Computed values

With hybrid DFT (HSE06), we obtain for Ba4AsTe2Br [I4/mmm, tetragonal] a volume of the unit cell of 663.5 Å³ and a number of atoms in the cell of 16.

Calculations on Ti3VO [Pm-3m, cubic] with DFT (r2SCAN) yield a volume of the unit cell of 68.70 Å³ and a number of atoms in the cell of 5.

Calculations on FeBe2B2 [Pnnm] with DFT (r2SCAN) yield a volume of the unit cell (Z = 2) of 81.50 Å³ and a volume per atom of 8.150 Å³.

With DFT (r2SCAN), we obtain for Sr4Ag3Au5 [Pm] a volume of the unit cell of 298.2 Å³, a number of formula units Z of 1 and a volume per atom of 24.85 Å³.

With DFT (PBEsol), we obtain for Nb2FeNiSn2 [I-42d, tetragonal] a volume of the unit cell of 414.4 Å³ and a number of atoms in the cell of 24.

Calculations on CsCl-type RuSi [Pm-3m] with optB88-vdW yield a volume of the unit cell of 25.70 Å³, a number of formula units Z of 1 and a volume per atom of 12.85 Å³.

With DFT (PBEsol), we obtain for Ta3NbC2N2 [Pmm2, orthorhombic] a volume of the unit cell (8 atoms) of 87.62 Å³.

Calculations on CdCuGe2P4 [I-4, tetragonal] with DFT (PBEsol) yield a volume of the unit cell of 322.7 Å³ and a number of atoms in the cell of 16.

Calculations on TiOsIn2 [F-43m] with DFT (PBEsol) yield a volume of the unit cell (16 atoms) of 276.7 Å³.

With DFT (r2SCAN), we obtain for InNb2O6 [P4_2/mnm, tetragonal] a volume of the unit cell (18 atoms) of 218.2 Å³.

Calculations on Li2TaNbO6 [Amm2] with DFT (PBE) yield a volume of the unit cell of 287.4 Å³ and a number of formula units Z of 2.

With DFT (r2SCAN), we obtain for CdHg2Zn2Te5 [R3m, rhombohedral] a volume of the unit cell (hexagonal axes) of 1959 Å³ and a number of formula units Z of 6.

Calculations on CsGa3 [I-4m2] with DFT (r2SCAN) yield a volume of the unit cell of 624.7 Å³, a number of formula units Z of 6 and a volume per atom of 26.03 Å³.

With r2SCAN+SOC, we obtain for YMoC2 [P6_3/mmc, hexagonal] a volume of the unit cell of 100.0 Å³ and a number of formula units Z of 2.

Calculations on Ru3PtNiAl5 [P4mm, tetragonal] with r2SCAN+rVV10 yield a volume of the unit cell of 130.8 Å³ and a number of atoms in the cell of 10.

With r2SCAN+U, we obtain for Sr7Cu8GeO16 [I4mm, tetragonal] a volume of the unit cell (64 atoms) of 854.4 Å³.